First-principles data

According to r2SCAN+U, ZnNiCoF6 [P-31c] has an other spins edge below the valence band top of 0.72 eV and an other spins edge above the conduction band bottom of 0.01 eV.

At the r2SCAN+rVV10 level, Rb2CdU3S8 [R3m] shows an other spins edge below the valence band top of 1.62 eV and an other spins edge above the conduction band bottom of 0.84 eV.